Simulation summary

| compound | symmetry | theory | remark | result | observed |
|---|---|---|---|---|---|
| SrMoF5 | C2/c, #15 | r²SCAN+U | - | energy above hull 25 meV/atom; density 3.76 g/cm³ | - |
| BiAlV2O8 | P-3m1, #164 | DFT (r2SCAN) | - | energy above hull 74 meV/atom; cohesive energy 5.57 eV/atom; density 4.85 g/cm³; formation energy with spin-orbit coupling -2.367 eV/atom | - |
| Sr2CdZnO2Se2 | P3m1, #156 | DFT (r2SCAN) | - | energy above hull 13 meV/atom; cohesive energy 4.04 eV/atom; density 5.15 g/cm³ | - |
| Pb4SnS5 | I4/mmm, #139 | r²SCAN+rVV10 | - | energy above hull 22 meV/atom; cohesive energy 3.75 eV/atom; density 7.12 g/cm³; formation energy with spin-orbit coupling -0.523 eV/atom | - |
| BaYCuTe3 | Cmcm | r²SCAN+rVV10 | - | energy above hull 0.0 meV/atom; cohesive energy 4.52 eV/atom; density 6.03 g/cm³; formation energy with spin-orbit coupling -1.473 eV/atom | - |
| NaLiMn2Br6 | R3 | r²SCAN+U+rVV10 | - | energy above hull 39 meV/atom; density 4.05 g/cm³ | - |
| K2Nd2IrO7 | R-3c, #167 | DFT (r2SCAN) | 4f levels left out | energy above hull 0.0 meV/atom; density 6.29 g/cm³; net moment without 4f moments 0.00 μB per formula unit; formation energy with spin-orbit coupling -2.287 eV/atom | - |
| Zn3Mn2Ta6O20 | P1, #1 | r²SCAN+U | - | energy above hull 52 meV/atom; density 7.68 g/cm³; formation energy with spin-orbit coupling -2.749 eV/atom | - |
| Na3OsCl8 | C222, #21 | r²SCAN+rVV10 | - | energy above hull 96 meV/atom; cohesive energy 3.20 eV/atom; density 2.85 g/cm³; formation energy with spin-orbit coupling -1.328 eV/atom | - |
| ZnIBr2 | P1, #1 | r²SCAN+rVV10 | - | energy above hull 34 meV/atom; cohesive energy 2.25 eV/atom; density 4.44 g/cm³; formation energy with spin-orbit coupling -0.721 eV/atom | - |
| RbNa2Np3S8 | Cm, #8 | r²SCAN+rVV10 | - | energy above hull 150 meV/atom; cohesive energy 4.60 eV/atom; density 4.58 g/cm³; formation energy with spin-orbit coupling -1.572 eV/atom | - |
| Sr3YFe2O8 | Cm, #8 | r²SCAN+U | - | energy above hull 42 meV/atom; density 5.35 g/cm³ | - |
| RbGa3P6O20 | C2221, #20 | DFT (r2SCAN) | - | energy above hull 0.0 meV/atom; cohesive energy 5.22 eV/atom; density 3.35 g/cm³ | - |
| Tl5USe5 | C2/m, #12 | r²SCAN+rVV10 | - | energy above hull 69 meV/atom; cohesive energy 3.54 eV/atom; density 7.91 g/cm³; formation energy with spin-orbit coupling -0.648 eV/atom | - |
| C10H12S3 | C2/m, #12 | r²SCAN+rVV10 | - | energy above hull 96 meV/atom; cohesive energy 4.63 eV/atom; density 1.51 g/cm³ | - |
| Sr3Ce2ThAs6 | C2/m, #12 | r²SCAN+rVV10 | - | energy above hull 1 meV/atom; cohesive energy 4.82 eV/atom; density 5.91 g/cm³; formation energy with spin-orbit coupling -1.553 eV/atom | - |
| FeRu2(CO)6Cl6·3H2O | P-1, #2 | r²SCAN+U+rVV10 | - | energy above hull 25 meV/atom; density 2.48 g/cm³ | - |
| NZP-type CaHf4(PO4)6 | - | DFT (r2SCAN) | - | energy above hull 0.0 meV/atom; cohesive energy 6.37 eV/atom; density 4.35 g/cm³; formation energy with spin-orbit coupling -3.048 eV/atom | - |
| RaEuCuFeO5 | P4mm, #99 | r²SCAN+U | - | energy above hull 0.0 meV/atom; density 7.90 g/cm³; formation energy with spin-orbit coupling -2.259 eV/atom | - |
| C2H2BNF4 | P21 | r²SCAN+rVV10 | - | energy above hull 282 meV/atom; cohesive energy 4.88 eV/atom; density 1.99 g/cm³ | - |
| Na3Sc2(PO4)3 | Cc, #9 | DFT (r2SCAN) | - | energy above hull 0.0 meV/atom; cohesive energy 5.66 eV/atom; density 2.82 g/cm³ | Na3Sc2(PO4)3 (monoclinic): density = 2.81 g/cm³ |
| BaHgS2 | Pmc21, #26 | r²SCAN+rVV10 | - | energy above hull 0.0 meV/atom; cohesive energy 3.68 eV/atom; density 6.01 g/cm³; formation energy with spin-orbit coupling -1.410 eV/atom | density = 5.92 g/cm³ (measured density) |
| Mn4O7F | Cc, #9 | r²SCAN+U | - | energy above hull 51 meV/atom; density 5.09 g/cm³ | - |
| Tl3IClF | P21/m, #11 | r²SCAN+rVV10 | - | energy above hull 10 meV/atom; cohesive energy 3.05 eV/atom; density 7.35 g/cm³; formation energy with spin-orbit coupling -1.180 eV/atom | - |